With r²SCAN+SOC, we obtain for a neutral La-on-Al antisite in MgLa2Al [P4/mmm] (32-atom cell, from the pure elements) (remark: doubtful: it includes the strain energy of another functional's geometry) a defect formation energy of 1.03 eV.

With rev-vdW-DF2, we obtain for Ge4SSeTe2 [R3m, No. 160] a mean electron mass of 0.28 electron masses.

Calculations on the Ru-Pt compound Ru$_5$Pt [Amm2] with r2SCAN yield an energy of formation of 0.01 eV per atom.

Calculations on CrGdPoO$_6$ [P-31c] with r2SCAN yield a Curie Weiss temperature of -64 K.

With r²SCAN + spin-orbit coupling, we obtain for BeGaAlSe$_4$ (beryllium gallium aluminum selenide) [I-4] a valence split off energy of 0.38 eV, a valence spin splitting of 0.00 meV, a conduction spin splitting of 0.00 meV and a conduction spin splitting coefficient α of 0.06 eV Å.

Calculations on MnGeAl [P4/nmm] (on the lattice of MnCoAl) with HSE12 yield a density of states within about 0.2 eV of the Fermi level of 0.247 states/eV per atom.

Calculations on Y3CO2 [Immm] with r2SCAN yield a nearest neighbours (Y–C) of 2.43 Å and a nearest neighbours (Y–O) of 2.44 Å.

With r2SCAN, we obtain for Ba2Zn(PO4)2 [C2/m] a mean Bader charge (Ba) of 1.68 e, a mean Bader charge (Zn) of 1.41 e, a mean Bader charge (P) of 3.85 e and a mean Bader charge (O) of -1.56 e.